{"compound": "Th4TiGe4MoN14", "space_group": "Cm", "system": "element: N", "method": "r2SCAN, initial state alone", "mean initial-state estimate of the N 1s binding energy [eV]": 394.58, "range of the initial-state estimates of N 1s over the sites [eV]": 1.23}